First-principles data

## In2Al4N3Sb3 (space group P3m1)
rVV10 results
unit cell volume (Z = 1): 237.6 Å³

## InGaO3 (space group R3c)
MACE-MPA-0+D3(BJ) (machine-learned potential) results
volume of the unit cell (hexagonal axes, Z = 6): 336.4 Å³

## MgZn3S4 (space group P-43m)
DFT-r2SCAN results
cell volume V: 162.4 Å³
number of formula units Z: 1
volume per atom: 20.30 Å³

## MgTaOs2 (space group P4/mmm)
DFT-HSE06 results
volume of the unit cell (Z = 1): 61.37 Å³

## Hf3TaN4 (space group P-6m2)
DFT-r2SCAN results
cell volume (Z = 1): 90.58 Å³

## Rb3LuBr4Cl2 (space group P-1)
PET-OMat-S+D3(BJ) (machine-learned potential) results
volume of the conventional unit cell: 367.0 Å³
number of formula units Z: 1

## Ca2TiSnO6 (space group P4mm)
rVV10 results
cell volume V: 136.4 Å³
number of atoms in the cell: 10

## LiInO2 (lithium indate) (space group I-42d)
r2SCAN+D3(BJ) results
volume of the conventional unit cell (16 atoms): 202.3 Å³

## Mg3WN4 (space group C2/m)
DFT-HSE06 results
unit cell volume: 385.8 Å³
number of formula units Z: 4

## Ag6Zn5In (space group Cmmm)
DFT-r2SCAN results
volume of the unit cell: 390.0 Å³
number of formula units Z: 2
volume per atom: 16.25 Å³

## NdAuS2 (space group R-3m)
r2SCAN+rVV10 results
volume of the unit cell (hexagonal axes, Z = 3): 348.2 Å³

## Y3Si2O8Cl (space group Pnma)
DFT-r2SCAN results
conventional cell volume: 752.1 Å³
number of atoms in the cell: 56

## rock salt indium mononitride
SevenNet-l3i5 (machine-learned potential) results
volume of the unit cell: 104.5 Å³
number of atoms in the cell: 8

## CoRhAg2Te8 (space group C2/m)
DFT-r2SCAN results
unit cell volume (Z = 2): 636.8 Å³

## B2 CoFe (space group Pm-3m)
MEAM (force field) results
cell volume: 23.36 Å³
number of atoms in the cell: 2
volume per atom: 11.68 Å³

## Pt5Zn2Sn (space group I4/mmm)
DFT-r2SCAN results
volume of the conventional unit cell (Z = 2): 244.5 Å³